- GaCrTeO6 [P42nm]: DFT-r2SCAN modulus of rigidity (G) 117 GPa, modulus of elasticity 298 GPa
- LaRh$_2$Si$_2$ [No. 139]: DFT-r2SCAN modulus of rigidity (G) 82.8 GPa, modulus of elasticity 205 GPa, Poisson's ratio σ 0.24, D$_{calc}$ 7.55 g cm⁻³, bulk modulus of elasticity 125 GPa, A^U 0.76
- CaLa2Cr2Ti2O12 [C2]: r²SCAN+U modulus of rigidity (G) 98.2 GPa, modulus of elasticity 251 GPa, Poisson's ratio σ 0.28, D$_{calc}$ 5.30 g cm⁻³, bulk modulus of elasticity 190 GPa, A^U 0.07
- Sr4Cu3Si [Pmm2]: DFT-r2SCAN modulus of rigidity (G) 17.7 GPa, modulus of elasticity 44.8 GPa, Poisson's ratio σ 0.27, D$_{calc}$ 4.18 g cm⁻³, bulk modulus of elasticity 30.7 GPa, A^U 1.0
- Ti$_2$MoTl [No. 123]: DFT-r2SCAN modulus of rigidity (G) 60 GPa, modulus of elasticity 157 GPa
- CoHf$_3$Se$_6$ [No. 148]: DFT-r2SCAN modulus of rigidity (G) 41.0 GPa, modulus of elasticity 100 GPa, Poisson's ratio σ 0.22, D$_{calc}$ 8.03 g cm⁻³, bulk modulus of elasticity 58.8 GPa, A^U 0.41
- ordered Mg$_{0.5}$Zn$_{0.5}$S [No. 31]: DFT-r2SCAN modulus of rigidity (G) 26.4 GPa, modulus of elasticity 70.0 GPa, Poisson's ratio σ 0.33, D$_{calc}$ 3.03 g cm⁻³, bulk modulus of elasticity 68.0 GPa, A^U 0.10
- ordered Hf$_{0.375}$Zr$_{0.625}$N [No. 166]: DFT-r2SCAN modulus of rigidity (G) 161 GPa, modulus of elasticity 403 GPa